Simulation summary

K2NiTiS4 (C2/c) by r²SCAN+rVV10 => effective mass of electrons 28.00 m_e